{"formula": "Ac3HfAs5", "sg": "P6_3/m, #176", "xc": "r²SCAN", "unit-cell volume [Å³]": 477.0, "number of atoms in the cell": 18, "volume per atom [Å³]": 26.50}